First-principles data

Q: What does r²SCAN give for trigonal AgCuSn2 (P-3m1)?
A: The orientation-averaged ρλ product is 10.10 10⁻¹⁶ Ω m², the basal-plane ρλ is 8.857 10⁻¹⁶ Ω m², the ρλ product along [001] is 14.05 10⁻¹⁶ Ω m², the ν (Hill average) is 0.326, the longitudinal acoustic velocity (polycrystalline average) is 3.753 km/s and the polycrystalline shear wave velocity is 1.906 km/s.

Task: estimate the r²SCAN result for ThBiSb (P4/nmm).
Answer: net magnetic moment μ 0.00 μ_B/atom

Task: estimate the WC result for orthorhombic SiSn (Imm2).
Answer: formation energy from the elements 0.20 eV/atom

Q: What does r²SCAN+rVV10 give for NaCu3S (P4/nmm)?
A: The mass density is 5.78 g cm⁻³, the decomposition energy ΔE_d (compound minus competing phases) is 85 meV/atom, the atomisation energy per atom is 3.72 eV/atom and the N(E_F) is 0.16 per eV per atom.